First-principles data

K₃Ta₂NbO₉ (P4/mmm)
functional: PBEsol
unit cell volume: 190.2 Å³
number of formula units Z: 1

MgZrNi₂ (Fm3̄m)
functional: PET-OMat-S (machine-learned potential)
conventional cell volume: 242.9 Å³
number of formula units Z: 4

Sr₇Y₂O₁₀ (R3̄m)
functional: r2SCAN+rVV10
unit-cell volume (hexagonal axes, Z = 3): 914.9 Å³

perovskite BaZrS₃ (Pnma)
functional: PBEsol
volume of the unit cell (Z = 4): 488.9 Å³

Ga (Cmce)
functional: PET-OMat-S (machine-learned potential)
unit cell volume: 162.0 Å³
number of atoms in the cell: 8

CdGa₄Sb₄S (R3m)
functional: PET-OMAD-S (machine-learned potential)
unit-cell volume (hexagonal axes, 30 atoms): 833.5 Å³

Zn₂SSe (R3m)
functional: PBEsol
unit cell volume (hexagonal axes, 12 atoms): 249.6 Å³
volume per atom: 20.80 Å³

Zn₂Cd₃SSe₄ (Imm2)
functional: PBEsol
volume of the unit cell: 501.8 Å³
number of atoms in the cell: 20